Calculated properties

We ran r2SCAN on a neutral vacant Ba site (Va(Ba)) in Ag2BaSn2 (I4/mmm) (Ba-rich conditions) and found that its defect formation enthalpy ΔHf is 3.96 eV. We ran BEEF-vdW on neutral Al on the Ni site (Al(Ni)) in Al4NiRh3 (P4/mmm) (32-atom supercell, referenced to the pure elements) and found that its defect formation enthalpy ΔHf is 1.56 eV. We ran vdW-DF on a neutral vacant P site (Va(P)) in BaP3Zn3 (Pm-3n) (28-atom supercell, referenced to the pure elements) (remark: doubtful: it includes the strain energy of another functional's geometry) and found that its defect formation enthalpy ΔHf is 0.55 eV. When neutral Si on the Ru site (Si(Ru)) in Co3Ge3RuSi (R3) (32-atom supercell, referenced to the pure elements) is calculated with PET-OMat-S (machine-learned potential), the defect formation enthalpy ΔHf is 2.57 eV. We ran SevenNet-l3i5 (machine-learned potential) on neutral Zr on the Zn site (Zr(Zn)) in MoZn4Zr (F-43m) (24-atom supercell, referenced to the pure elements) and found that its defect formation enthalpy ΔHf is 1.57 eV. When a neutral vacant In site (Va(In)) in In2OY4 (P2_1/m) (Wyckoff position 2e at (0.69, 0.25, 0.03), In-rich limit) is calculated with r2SCAN, the defect formation enthalpy ΔHf is 2.41 eV. We ran r2SCAN on a neutral vacant S site (Va(S)) in AsS4Sc6 (Cmcm) (S-rich conditions) and found that its defect formation enthalpy ΔHf is 4.26 eV. We ran PET-OMAD-S (machine-learned potential) on neutral Y on the Ag site (Y(Ag)) (site 1 of 3) in Ag9Bi2Y (C2/m) (36-atom supercell, referenced to the pure elements) and found that its defect formation enthalpy ΔHf is -1.01 eV. We ran HSE06 on neutral P on the Ga site (P(Ga)) (next to 1 N) in Al2Ga2NP3 (P3m1) (32-atom supercell, referenced to the pure elements) (remark: doubtful: it includes the strain energy of another functional's geometry) and found that its defect formation enthalpy ΔHf is 2.59 eV. We ran LDA on a neutral Tb vacancy in La2TbAu2As4 (C2/m) (Tb-rich) and found that its defect formation enthalpy ΔHf is 6.21 eV. We ran LDA on a neutral vacant Be site (Va(Be)) in CsCl-type BeTi (64-atom cell, Be-rich growth conditions) (remark: doubtful: it includes the strain energy of another functional's geometry) and found that its defect formation enthalpy ΔHf is 1.84 eV. When a neutral vacant Y site (Va(Y)) in Fe4Ge2Y (P4_2/mnm) (Y-rich conditions) is calculated with r2SCAN, the defect formation enthalpy ΔHf is 4.01 eV. We ran PET-OMat-S (machine-learned potential) on a neutral vacant Ga site (Va(Ga)) in Fe3Ga (Pm-3n) (32-atom cell, Ga-rich growth conditions) and found that its defect formation enthalpy ΔHf is 2.86 eV. We ran r²SCAN+D3(BJ) on a neutral vacant Ti site (Va(Ti)) in CaIn2O6Ti (R3) (40-atom supercell, referenced to the pure elements) and found that its defect formation enthalpy ΔHf is 16.48 eV. We ran r2SCAN on a neutral vacant Pd site (Va(Pd)) in Ga7Pd3 (Im-3m) (Pd-rich conditions) and found that its defect formation enthalpy ΔHf is 2.04 eV. When a neutral Nd vacancy in NdRh2P2 (P4/nmm) (Nd-rich) is calculated with r2SCAN, the defect formation enthalpy ΔHf is 4.83 eV.